* Bi3TeO9B (P6_3, hexagonal): r²SCAN with HSE06 band edges n type limit below conduction band 1.15 eV
* SrSc2(SeO3)4 (P-1): r²SCAN with HSE06 band edges n type limit below conduction band 2.71 eV